Computed values

- La8IrAg2 (space group #12): r2SCAN meta-GGA n(Ag 4d) per atom summed over filled states 9.7, occupied Ag 4d band center relative to the Fermi level -5.11 eV